Calculated properties

- Al2BiSbTi8 (space group P-1, #2): DFT (PBEsol) cell volume (Z = 1) 206.6 Å³
- AgBiOTe (space group P4/nmm, #129): AM05 unit cell volume 164.7 Å³, number of formula units Z 2
- Ti2SnC MAX phase (space group P63/mmc): vdW-DF3-opt2 volume of the unit cell 118.0 Å³, number of atoms in the cell 8
- GaIn3SSe3 (space group P3m1, #156): DFT-LDA unit cell volume (8 atoms) 205.8 Å³
- YAlIn2N4 (space group R-3m): DFT (PBEsol) unit cell volume (hexagonal axes, Z = 3) 286.9 Å³
- In3GaAs3P (space group Amm2): PBE+D3(BJ) unit cell volume (16 atoms) 421.8 Å³
- Ni2SnTi2 (space group P4_2/mnm, #136): MACE-MPA-0 (machine-learned potential) volume of the unit cell 297.3 Å³, number of formula units Z 4
- GeO3Zn2 (space group P-1, #2): r2SCAN meta-GGA cell volume V (24 atoms) 328.6 Å³
- TaNbC2 (space group P-6m2): PET-MAD-S 1.6 (machine-learned potential) unit-cell volume (4 atoms) 52.34 Å³
- HgIn4P4S (space group R3m, #160): DFT (PBEsol) unit cell volume (hexagonal axes) 761.6 Å³, number of atoms in the cell 30
- HfP3Y2 (space group I4/mmm, #139): HSE06 hybrid DFT unit cell volume (12 atoms) 249.0 Å³
- tungsten disulfide (space group R-3m, #166): r2SCAN+D3(BJ) unit cell volume (hexagonal axes, 9 atoms) 161.3 Å³
- Ag2AlGaSe6Zn2 (space group P1, #1): PET-MAD-S 1.6 (machine-learned potential) volume of the conventional unit cell 288.9 Å³, number of formula units Z 1, volume per atom 24.07 Å³
- B4Cd2Ti3 (space group Immm, #71): r2SCAN meta-GGA volume of the conventional unit cell (Z = 2) 218.5 Å³
- stannite Cu2GeHgS4: r2SCAN meta-GGA cell volume V (Z = 2) 318.2 Å³
- Fe4GaZn (space group P-1, #2): DFT (PBEsol) cell volume V (6 atoms) 70.27 Å³